When C8H7BrSe2 (P-1, triclinic) is calculated with rVV10, the conventional cell volume (Z = 2) is 456.0 Å³.

We ran HSE06 on Ag2BiO3 (Pc, monoclinic) and found that its conventional cell volume (24 atoms) is 366.7 Å³.

When BaCaGe4 (P6/mmm, hexagonal) is calculated with PBEsol, the conventional cell volume (6 atoms) is 148.7 Å³.

When AuCs2NaO (P4/mmm, tetragonal) is calculated with PBEsol, the conventional cell volume (Z = 1) is 153.5 Å³ and the volume per atom is 30.70 Å³.

When GeS (R3m) is calculated with PBEsol, the conventional cell volume (hexagonal axes) is 115.3 Å³ and the number of atoms in the cell is 6.

We ran r2SCAN on Br2EuH2O2Sr (Cm, monoclinic) and found that its conventional cell volume (Z = 2) is 307.5 Å³.

When Be2Bi2LiNa (P-3m1, trigonal) is calculated with AM05, the conventional cell volume is 125.5 Å³ and the number of formula units Z is 1.

We ran EAM (force field) on AgAu (P4/mmm, tetragonal) and found that its conventional cell volume is 33.50 Å³, its number of formula units Z is 1 and its volume per atom is 16.75 Å³.

When zinc-blende AsIn is calculated with PBEsol, the conventional cell volume (8 atoms) is 226.0 Å³ and the volume per atom is 28.26 Å³.

We ran PBEsol on Li2NbO6V (R-3, rhombohedral) and found that its conventional cell volume (hexagonal axes) is 298.3 Å³ and its number of formula units Z is 3.

When NaCaBi (P63/mmc) is calculated with r2SCAN+rVV10, the conventional cell volume is 176.4 Å³ and the number of formula units Z is 2.

When MgTe (F-43m, cubic) is calculated with PBE, the conventional cell volume (8 atoms) is 275.5 Å³ and the volume per atom is 34.44 Å³.

When Ga2LaZn4 (P2/m, monoclinic) is calculated with PET-OMat-S (machine-learned potential), the conventional cell volume (Z = 1) is 129.9 Å³ and the volume per atom is 18.56 Å³.

When X1-O5SiY2 is calculated with HSE06, the conventional cell volume (Z = 4) is 399.0 Å³.

When SSe3Sn2 (P-3m1, trigonal) is calculated with PET-OMat-S+D3(BJ) (machine-learned potential), the conventional cell volume (12 atoms) is 297.7 Å³.

When VMnPd2 (P4/mmm) is calculated with r2SCAN, the conventional cell volume is 58.04 Å³ and the number of formula units Z is 1.